Calculated properties

YRh2 (Fd-3m) was studied in rVV10, where its unit-cell volume (24 atoms) equals 439.9 Å³.

tetragonal Ba2ScO3Br (P4/nmm, tetragonal) was studied in DFT-r2SCAN, where its unit cell volume (Z = 2) equals 276.1 Å³.

rhombohedral GeSn6C (R3m, rhombohedral) was studied in DFT-PBEsol, where its unit cell volume (hexagonal axes, 24 atoms) equals 696.4 Å³.

Within DFT-r2SCAN, monoclinic HgCdS2 (Cm, monoclinic) is found to have a unit cell volume of 411.3 Å³ and a number of formula units Z of 4.

NaCuZrS3 (Cmcm) was studied in SevenNet-0 (machine-learned potential), where its volume of the unit cell (Z = 4) equals 478.2 Å³ and its volume per atom equals 19.92 Å³.

Within DFT (LDA), GaSnTe (R-3m) is found to have a volume of the conventional unit cell (hexagonal axes) of 562.7 Å³, a number of atoms in the cell of 18 and a volume per atom of 31.26 Å³.

tetragonal Ga3B2Bi5 (I-4m2, tetragonal) was studied in r2SCAN+SOC, where its volume of the unit cell (Z = 2) equals 551.2 Å³.

fluorite TiO2 (Fm-3m, cubic) was studied in GFN1-xTB (tight binding), where its unit cell volume equals 108.6 Å³, its number of atoms in the cell equals 12 and its volume per atom equals 9.049 Å³.

Within EAM (force field), cubic MoCo2 (Fd-3m, cubic) is found to have a cell volume of 313.0 Å³ and a number of atoms in the cell of 24.

Within PET-MAD-S 1.6 (machine-learned potential), orthorhombic VZrTi2Si8 (Amm2, orthorhombic) is found to have a volume of the conventional unit cell of 346.0 Å³ and a number of formula units Z of 2.

Within PET-OMAD-S (machine-learned potential), orthorhombic Cs2TlBr3 (Immm, orthorhombic) is found to have a unit cell volume (12 atoms) of 508.4 Å³ and a volume per atom of 42.37 Å³.

monoclinic Ga2S3 was studied in r2SCANh, where its cell volume V (20 atoms) equals 438.2 Å³ and its volume per atom equals 21.91 Å³.

Within DFT-r2SCAN, Li2Ag2SiSe4 (Pban) is found to have a conventional cell volume (18 atoms) of 474.7 Å³ and a volume per atom of 26.37 Å³.

Within DFT-r2SCAN, rhombohedral Pd12Cu6Te (R-3, rhombohedral) is found to have a unit cell volume (hexagonal axes) of 814.0 Å³ and a number of atoms in the cell of 57.

Within DFT-r2SCAN, tetragonal Sc4PtAuAg6 (I4mm, tetragonal) is found to have a cell volume V of 439.5 Å³ and a number of formula units Z of 2.

Within DFT-r2SCAN, YTeF (C2/m) is found to have a unit cell volume of 293.8 Å³ and a number of atoms in the cell of 12.

orthorhombic SbF3 (Ama2, orthorhombic) was studied in DFT-PBE, where its volume of the conventional unit cell equals 294.2 Å³, its number of atoms in the cell equals 16 and its volume per atom equals 18.39 Å³.

Within MACE-MPA-0 (machine-learned potential), rhombohedral Co4NiVS8 (R3m, rhombohedral) is found to have a unit cell volume (hexagonal axes) of 623.5 Å³ and a number of formula units Z of 3.

Within DFT-PBEsol, trigonal Co5Pt4Ni (P3m1, trigonal) is found to have a cell volume of 126.2 Å³ and a number of atoms in the cell of 10.

hexagonal La6MnSb2 (P-62m, hexagonal) was studied in r2SCAN+rVV10, where its cell volume equals 294.4 Å³ and its number of atoms in the cell equals 9.

Within DFT-PBEsol, rhombohedral SbAlF6 (R-3, rhombohedral) is found to have a volume of the conventional unit cell (hexagonal axes) of 342.1 Å³, a number of atoms in the cell of 24 and a volume per atom of 14.25 Å³.

Within SCAN+rVV10, trigonal ZrTaSnSe6 (P3m1, trigonal) is found to have a unit-cell volume of 222.1 Å³, a number of atoms in the cell of 9 and a volume per atom of 24.68 Å³.

Within DFT-r2SCAN, Hg7S4Se3 (R3m) is found to have a unit cell volume (hexagonal axes, Z = 3) of 1156 Å³.

Within r2SCAN+U, tetragonal CsCo2O4 (I-4, tetragonal) is found to have a cell volume of 274.5 Å³ and a number of atoms in the cell of 14.